DFT results

With r2SCAN, we obtain for Lu$_2$CuO$_4$ in I4/mmm, #139 a stiffness coefficient c$_{11}$ of 343 GPa, a stiffness coefficient c$_{12}$ of 199 GPa, a stiffness coefficient c$_{13}$ of 55.8 GPa, a stiffness coefficient c$_{33}$ of 288 GPa, a stiffness coefficient c$_{44}$ of 19.8 GPa and a stiffness coefficient c$_{66}$ of 168 GPa.
With r2SCAN, we obtain for Sc$_6$Ge$_2$SbTe$_3$ in C2/m, #12 a stiffness coefficient c$_{44}$ of 64.3 GPa, a stiffness coefficient c$_{55}$ of 41.0 GPa, a stiffness coefficient c$_{66}$ of 37.1 GPa, a stiffness coefficient c$_{15}$ of 10.7 GPa, a stiffness coefficient c$_{25}$ of -5.4 GPa and a stiffness coefficient c$_{35}$ of -4.3 GPa.
Calculations on Ni2ZrTe3 in P21/m with r2SCAN+rVV10 yield a stiffness coefficient c$_{46}$ of 7.5 GPa.
With r2SCAN, we obtain for elpasolite K$_2$NaLuF$_6$ a stiffness coefficient c$_{11}$ of 95.2 GPa, a stiffness coefficient c$_{12}$ of 18.4 GPa and a stiffness coefficient c$_{44}$ of 17.7 GPa.